First-principles data

Compound	Space group	Functional	Result
InSbO3	Pnma	DD-r2SCANH with spin-orbit coupling	DD-r2SCANH minimum direct gap minus fundamental gap 0.17 eV
La2Rh4GaSi3	P-4m2	r2SCAN	V/N 17.8 A^3/atom